First-principles data

cubic tantalum monoxide(110) (Pm-3m, no. 221), 15.8 Å thick / r²SCAN / surface energy per unit area 2.93 J m-2